Simulation summary

Compound  Space group  Method  Result
hexagonal CaZnOSe  #186  PBEsol+D3  unit cell volume (Z = 2) 145.2 Å³; volume per atom 18.15 Å³
tetragonal MgCd5La8Ge2  #139  PET-OMAD-S (machine-learned potential)  unit cell volume 892.4 Å³; number of formula units Z 2